Simulation summary

compound	space group	case	theory	remark	formation energy [eV per atom]	experimental value
CsIrS2	P63/mmc, no. 194	-	TPSS	doubtful: it includes the strain energy of another functional's geometry	-0.61	-
BaAu2BP	I4mm, no. 107	-	LDA	-	-0.26	-
Ca2Ag3Sn2	C2/m, no. 12	-	r²SCAN	-	-0.40	-
NbF5	C2/m, no. 12	-	LDA	-	-3.29	formation enthalpy = -1814.7 kJ/mol (298 K)
LaGaSe2	Cm, no. 8	-	r2SCAN+rVV10	-	-1.61	-
Gd2Os	P-3m1, no. 164	-	r2SCAN+rVV10	-	0.12	-
BaPbCo2Fe2F12	Cc, no. 9	-	HSE06	-	-2.73	-
BaSn0.5Zr0.5(PO4)2	C2/m	random alloy	r²SCAN	-	-2.83	-
K3In3Bi2	Cmcm	-	r²SCAN	-	-0.32	-
Cr3W3Ge2	R32, no. 155	-	PBEsol	-	-0.03	-
ZrSe0.75S2.25	P21/m, no. 11	random solid solution	r2SCAN+rVV10	-	-1.38	-
SrHf2S4	Cmcm, no. 63	-	r²SCAN	-	-1.90	-
Sr3Rh8O16	Pmm2, no. 25	-	r²SCAN	-	-1.44	-
La3Pt4In4	Immm, no. 71	-	r²SCAN	-	-1.03	-
SrCaZn2	Fm-3m, no. 225	-	r²SCAN	-	-0.18	-
Cs2TlSbO4	I-4, no. 82	-	r2SCAN+rVV10	-	-1.50	-